First-principles data

r2SCAN run on CdBaOSe (#63) finished: magnetization M = 0.00 μB per atom
r2SCAN run on V5Si (vanadium silicide) (#65) finished: magnetization M = 0.00 μB per atom
r2SCAN run on intermetallic Ta2Fe3Co (#166), spins parallel finished: magnetization M = 1.44 μB per atom
r²SCAN+rVV10 run on CHCl3 (Pnma) finished: magnetization M = 0.00 μB per atom
LDA run on CdCl2-type NiI2 (remark: in its own antiferromagnetic order) finished: magnetization M = 0.00 μB per atom
r²SCAN+rVV10 run on AlSbO3S (#14) finished: magnetization M = 0.00 μB per atom
r2SCAN run on Cu10Fe2Sb4S13 (I-42m) finished: magnetization M = 0.00 μB per atom
HSE06 run on intermetallic TiAg5 (#65), on the lattice of MnAg5 finished: magnetization M = 0.29 μB per atom
r2SCAN run on CaRhAl4Si2 (calcium rhodium aluminum silicide) (#123) finished: magnetization M = 0.00 μB per atom
HISS run on Pt10Mn2AsP (#139), spins alternating (101) planes finished: magnetization M = 0.00 μB per atom
r2SCAN run on intermetallic Hf3Mn2Ag (#123), (110)-oriented surface, 6.6 Å film finished: magnetization M = 0.56 μB per atom
r2SCAN run on LiAlSn2F12 (lithium aluminum tin fluoride) (#163) finished: magnetization M = 0.00 μB per atom
r²SCANh run on Bi8La8Ca8SrBa7O48 (#22) finished: magnetization M = 0.00 μB per atom
r2SCAN run on NbNi2Rh6 (C2/m) finished: magnetization M = 0.22 μB per atom
r²SCAN+rVV10 run on Cs2CoRhS4 (Fddd) finished: magnetization M = 0.00 μB per atom
PBEsol run on hexagonal Pd2Ge (#189) finished: magnetization M = 0.00 μB per atom